DFT results

Crystal; Space group; Functional; Result
CdZnTeSe; R3m; PET-OMAD-S (machine-learned potential); "cell volume V (hexagonal axes) 336.4 Å³; number of formula units Z 3"
TaMoN₂; P3̄m1; DFT (PBEsol); cell volume V (4 atoms) 40.85 Å³
PtCuAl; P3m1; MACE-MPA-0 (machine-learned potential); "cell volume V 42.99 Å³; number of atoms in the cell 3; volume per atom 14.33 Å³"
cubic Cs₂ZrI₆; -; DFT-LDA; "cell volume V 1431 Å³; number of atoms in the cell 36"
WMo₂S₂Se₄; Cm; PBE+D3(BJ); "cell volume V (18 atoms) 341.1 Å³; volume per atom 18.95 Å³"
HfTa₂AlC₄; P1; DFT (r2SCAN); cell volume V (16 atoms) 177.9 Å³
HfPtNiZn; I-4m2; PET-OMat-S (machine-learned potential); cell volume V (Z = 2) 121.2 Å³
Ba₂GdInSe₅; Cmc2₁; rVV10; cell volume V (36 atoms) 1113 Å³
Heusler TiRu2Sn; Fm-3m; PET-MAD-S 1.6 (machine-learned potential); "cell volume V (Z = 4) 244.4 Å³; volume per atom 15.27 Å³"
B3 BeSe; -; DFT (r2SCAN); "cell volume V 137.6 Å³; number of atoms in the cell 8"
Cs₄H₄SeS₃O₁₆; P1; SevenNet-0 (machine-learned potential); "cell volume V 504.0 Å³; number of atoms in the cell 28"
SnGeO₄; Cmmm; DFT (PBEsol); "cell volume V 129.5 Å³; number of formula units Z 2; volume per atom 10.79 Å³"
Zn6Te5Se; Cm; DFT (r2SCAN); cell volume V (24 atoms) 661.8 Å³
CsK2Au3Br6; C2/m; r2SCAN+SOC; "cell volume V 1157 Å³; number of atoms in the cell 24"
Ca₂MnO₃; Immm; hybrid DFT (HSE06); "cell volume V 153.2 Å³; number of atoms in the cell 12"
Ag₃Au₃Sn₂; P6̄m2; DFT (r2SCAN); "cell volume V 151.8 Å³; number of formula units Z 1; volume per atom 18.98 Å³"